Simulation summary

glassy Si₀.₅₇Ca₀.₄₃OxNy (N/(N+O) = 0.31) by r²SCAN (remark: a learned potential made the glass) => ε_s 10.006
amorphous Al74Hf26 oxide by r²SCAN (remark: a learned potential made the glass) => ε_s 10.788
glassy As₁₈Ge₁₇Sb₉Se₅₆ by r²SCAN (remark: a learned potential made the glass) => ε_s 12.306
amorphous Si56N44 at 2.637 g/cm³ by r²SCAN (remark: a learned potential made the glass) => ε_s 10.506
glassy La₂O₃/Al₂O₃/B₂O₃-doped SiO₂ (6.9 mol% La₂O₃, 5.8 mol% Al₂O₃ and 2.9 mol% B₂O₃) by r²SCAN (remark: a learned potential made the glass) => ε_s 5.905
amorphous Ta69Al31 oxide by r²SCAN (remark: a learned potential made the glass) => ε_s 14.633
amorphous Ge23Te66Se11 by r²SCAN (remark: a learned potential made the glass) => ε_s 26.152
glassy Al₀.₉₄Te₀.₀₆O₁.₅₃ by r²SCAN (remark: a learned potential made the glass) => ε_s 9.524